Within r²SCAN with HSE06 band edges, W on Mg's site in Sr2MgWO6 (space group I4/m) is found to have an unpaired-electron count n_unp at a net charge of +4 of 0.00, an unpaired-electron count n_unp at a net charge of +1 of 3 and an unpaired-electron count n_unp at a net charge of 0 of 0.00.
Interstitial H in Sr3WO6 (space group R-3) was studied in r²SCAN with HSE06 band edges, where its unpaired-electron count n_unp at a net charge of +1 equals 0.00, its unpaired-electron count n_unp at a net charge of 0 equals 1 and its unpaired-electron count n_unp at a net charge of -1 equals 0.00.
Within r²SCAN with HSE06 band edges, interstitial O in breyite (CaSiO3) (space group P-1) is found to have an unpaired-electron count n_unp at a net charge of +2 of 0.00, an unpaired-electron count n_unp at a net charge of +1 of 1, an unpaired-electron count n_unp at a net charge of 0 of 0.00, an unpaired-electron count n_unp at a net charge of -1 of 1 and an unpaired-electron count n_unp at a net charge of -2 of 0.00.
The point defect Mn_Zn in CdZnTe2 (space group Cm, monoclinic) (Wyckoff site 2a, x = 0.49, y = 0, z = 0.49) was studied in r²SCAN+rVV10 with HSE06 band edges, where its unpaired-electron count n_unp at a net charge of 0 equals 5.
Within r²SCAN with HSE06 band edges, the point defect V_Ba in Ruddlesden-Popper Ba2SnO4 (space group I4/mmm, tetragonal) is found to have an unpaired-electron count n_unp at a net charge of +2 of 0.00, an unpaired-electron count n_unp at a net charge of -1 of 1 and an unpaired-electron count n_unp at a net charge of -2 of 0.00.
K vacancy in K8At5Br3 (space group R-3m) (site 18h at 0.16 0.84 0.59) was studied in r²SCAN+rVV10 with HSE06 band edges, where its unpaired-electron count n_unp at a net charge of +1 equals 0.00, its unpaired-electron count n_unp at a net charge of 0 equals 1 and its unpaired-electron count n_unp at a net charge of -1 equals 0.00.
Within r²SCAN+rVV10 with HSE06 band edges, interstitial P in K3Na2SnP3 (space group Cmce) (remark: further charges may be stable) is found to have an unpaired-electron count n_unp at a net charge of +2 of 1, an unpaired-electron count n_unp at a net charge of +1 of 0.00, an unpaired-electron count n_unp at a net charge of 0 of 1 and an unpaired-electron count n_unp at a net charge of -1 of 0.00.
Within r²SCAN+rVV10 with HSE06 band edges, F on Se's site in W2MoSe2S4 (space group P-6m2) (remark: further charges may be stable) is found to have an unpaired-electron count n_unp at a net charge of +1 of 0.00 and an unpaired-electron count n_unp at a net charge of 0 of 1.
The point defect Ti_V in V2O5 (space group Cmcm, orthorhombic) was studied in r²SCAN+rVV10 with HSE06 band edges, where its unpaired-electron count n_unp at a net charge of +3 equals 0.00, its unpaired-electron count n_unp at a net charge of +2 equals 1, its unpaired-electron count n_unp at a net charge of +1 equals 0.00 and its unpaired-electron count n_unp at a net charge of -1 equals 0.00.
O vacancy in Ge3O4 (space group P42/mbc) (site 8g at 0.33 0.83 0.25) was studied in r²SCAN with HSE06 band edges (remark: further charges may be stable), where its unpaired-electron count n_unp at a net charge of +2 equals 0.00, its unpaired-electron count n_unp at a net charge of +1 equals 1, its unpaired-electron count n_unp at a net charge of 0 equals 0.00, its unpaired-electron count n_unp at a net charge of -1 equals 1 and its unpaired-electron count n_unp at a net charge of -2 equals 0.00.
The point defect La_Sr in SrMoO4 (space group P21/c, monoclinic) was studied in r²SCAN with HSE06 band edges (remark: further charges may be stable), where its unpaired-electron count n_unp at a net charge of +1 equals 0.00 and its unpaired-electron count n_unp at a net charge of 0 equals 1.
Within r²SCAN with HSE06 band edges, W on Ta's site in BaTa2O6 (space group P-31m) is found to have an unpaired-electron count n_unp at a net charge of +1 of 0.00, an unpaired-electron count n_unp at a net charge of 0 of 1, an unpaired-electron count n_unp at a net charge of -1 of 0.00 and an unpaired-electron count n_unp at a net charge of -2 of 1.
Zr on Bi's site in AgBi4F13 (space group I-4) was studied in r²SCAN with HSE06 band edges, where its unpaired-electron count n_unp at a net charge of +1 equals 0.00, its unpaired-electron count n_unp at a net charge of 0 equals 1 and its unpaired-electron count n_unp at a net charge of -1 equals 0.00.
Within r²SCAN with HSE06 band edges, F on O's site in MgGe2O5 (space group P-1) (site 2i at 0.12 0.95 0.25) (remark: further charges may be stable) is found to have an unpaired-electron count n_unp at a net charge of +1 of 0.00 and an unpaired-electron count n_unp at a net charge of 0 of 1.
Within r²SCAN with HSE06 band edges, the point defect S_Si in GeSiS4 (space group I-4, tetragonal) is found to have an unpaired-electron count n_unp at a net charge of +2 of 0.00, an unpaired-electron count n_unp at a net charge of +1 of 1, an unpaired-electron count n_unp at a net charge of 0 of 0.00, an unpaired-electron count n_unp at a net charge of -1 of 1 and an unpaired-electron count n_unp at a net charge of -2 of 0.00.
The point defect Cl_O in tetragonal LaOF (space group P4/nmm, tetragonal) was studied in r²SCAN with HSE06 band edges, where its unpaired-electron count n_unp at a net charge of +1 equals 0.00, its unpaired-electron count n_unp at a net charge of 0 equals 1 and its unpaired-electron count n_unp at a net charge of -1 equals 0.00.